Simulation summary

Ti4WMo3C4 (R3m, no. 160)
functional: r²SCAN
near-Fermi-level density of states (DOS, window half-width ≈ 0.4 eV): 0.675 states/eV per atom

Ca3Ni3Zn (Cmcm)
functional: r²SCAN
⟨q_Bader⟩(Ca): 1.26 e
⟨q_Bader⟩(Ni): -1.11 e
⟨q_Bader⟩(Zn): -0.45 e

PdSn3Bi3 (I4mm)
functional: GGA-PBEsol
ΔEf: -0.08 eV atom⁻¹

IrPt3Sn4 (P2/m, no. 10)
functional: r²SCAN
product of resistivity and electron mean free path along the least favourable axis: 16.8 ×10⁻¹⁶ Ω m²

Nb5VW4 (P4/mmm, no. 123), (110) surface plane, 9.0 Å film
functional: HSE12
remark: doubtful: it includes the strain energy of another functional's geometry
surface energy: 2.91 J m⁻²

Er(ClO4)3·H2O (P-1, no. 2)
functional: r²SCAN
me* at 13° from [110]: 3.1 m₀
electron mass in a direction 21° away from the perpendicular to the b–c plane: 8.3 m₀
me* at 19° from the ab-plane normal: 12 m₀

Li2CuW2O8 (P-1, no. 2)
functional: r²SCAN
spacing between the uppermost valence band and the next one of like spin: 0.11 eV

Ti6Mn3Al2Tl (Cmmm, no. 65), on the lattice of Ti6Mn3TlIn2
functional: GGA-PBEsol
lowest ω_opt(Γ) (< 0 if imaginary): 91.23 cm-1

CaBiMgO4 (Imma, no. 74)
functional: r²SCAN
ΔEf: -2.15 eV atom⁻¹

Sc3IrO6 (R-3, no. 148)
functional: r²SCAN
average volume per atom: 11.7 Å3/atom

kesterite Ag2ZnSiS4, -3% biaxial strain in the (001) plane
functional: r²SCAN
strain-induced change in total energy: 8.066 meV/atom
mean in-plane stress (negative in compression): -2.087 GPa

Sr6Sc2Al4O15 (C2, no. 5), missing Al atom (v_Al), site 4c at 0.19 0.04 0.76
functional: HSE
remark: further charges may be stable
transition level ε(+/3+) measured from the VBM: 1.16 eV
transition level ε(+/3+) measured down from the CBM: 4.62 eV
transition level ε(-/+) measured from the VBM: 1.88 eV
transition level ε(-/+) measured down from the CBM: 3.89 eV
transition level ε(3-/-) measured from the VBM: 2.00 eV
transition level ε(3-/-) measured down from the CBM: 3.77 eV

α-Na2B12H12
functional: r²SCAN
high-frequency relative permittivity: 2.69
ε0 − ε∞: 1.75
index of refraction (n): 1.64
optical anisotropy Δn: 0.032
reflectivity below the band gap: 0.059
clamped-ion polarisability: 22.0 Å³ per formula unit

CsLiTiF6 (Pbcn, no. 60)
functional: r²SCAN
calculated minimum direct band gap: 5.48 eV

Gd(TeO3)F (P2_1/m, no. 11)
functional: r²SCAN
magnetic polarization J: 0.74 T

ZrAu (P4/mmm, no. 123)
functional: r²SCAN
product of resistivity and electron mean free path along the least favourable axis: 9.44 ×10⁻¹⁶ Ω m²

AcFeN3 (C2/m, no. 12)
functional: r²SCAN
Fe-site Vzz: -8.69 ×10²¹ V/m²
iron electric field gradient (EFG) asymmetry parameter: 0.85
Ac-site Vzz: 22.4 ×10²¹ V/m²
actinium electric field gradient (EFG) asymmetry parameter: 0.73

K2UCl8 (C2/m)
functional: r2SCAN+rVV10
energy separation between the two highest valence bands: 0.00 eV

TmMg(100) on top of Cu(100)
functional: r2SCAN+rVV10
work per unit area to separate the interface into two free surfaces: 2.89 J m⁻²
closest atomic contact across the interface: 2.56 Å
ΔΦ (TmMg relative to Cu): -1.42 eV

TlAsO3 (R-3, no. 148), (0001) surface plane
functional: band alignment in G0W0 (on r2SCAN's bands)
E_vac − E_VBM at the G0W0 level: 6.02 eV
surface electron affinity from one-shot GW: 2.04 eV

InGeSe (R-3m, no. 166)
functional: r2SCAN+rVV10
volumetric mass density: 5.41 g/cm3
formation energy ΔEcp relative to the most competing phases: 6 meV/atom
cohesive energy per atom: 3.57 eV atom⁻¹

alpha-Bi2O2(SeO3)
functional: r2SCAN+rVV10
mass-specific isochoric heat capacity at 298 K: 0.281 kJ/(kg K)

ordered Zr0.75Ti0.25O2 (I-42m, no. 121), N-on-O substitution (N_O), site 8i at 0.22 0.22 0.41
functional: r2SCAN with HSE06 band edges
zero-phonon transition energy for electron capture by the q = 0 defect: 3.58 eV
E_rel (e⁻ capture at q = 0): 1.20 eV
mean phonon energy ħω for electron capture at q = 0: 55 meV
lower limit of the Huang-Rhys parameter for electron capture at q = 0: 21.6
emission maximum assuming radiative electron capture by a center of charge 0: 2.38 eV

NaZnAsSe3 (P21/m)
functional: r2SCAN+rVV10
minimum arsenic–selenium bond distance d_min: 2.41 Å
minimum zinc–selenium bond distance d_min: 2.45 Å
minimum sodium–selenium bond distance d_min: 3.01 Å

YFeGeSi (Cmcm)
functional: r²SCAN
ΔEf: -0.52 eV atom⁻¹

CoCu3Al3 (R3m, no. 160)
functional: r2SCAN+rVV10
net magnetic moment μ: 0.15 μB per atom

Cs3Sc2US6 (C2/m, no. 12)
functional: r2SCAN+rVV10
N(EF) including spin-orbit coupling: 0.18 per eV per atom

TlPrP2Se6 (P21/c)
functional: HSE
remark: 4f levels left out
calculated band gap Eg: 2.54 eV

KTlCu2Br4 (I222)
functional: r²SCAN
average volume per atom: 30.6 Å3/atom

type-II clathrate Si (Fd-3m, no. 227), at 300 K
functional: r²SCAN
50% thermal conductivity accumulation frequency at 100 nm grain size: 121 cm-1
90% thermal conductivity accumulation frequency at 100 nm grain size: 236 cm-1

RuCuZnGa (Pmmm, no. 47)
functional: r²SCAN
bandwidth of hyperbolic dispersion: 0.00 eV
average interband ε₂ between 800 and 2500 nm: 20

diamond (C), manganese substitutional
functional: r2SCAN, against HSE06's band edges
donor ionisation energy (EC − ED): 3.70 eV
acceptor energy level EA measured from the top of the valence band: 3.13 eV
distance of the deepest charge transition level from the closer band edge: 2.17 eV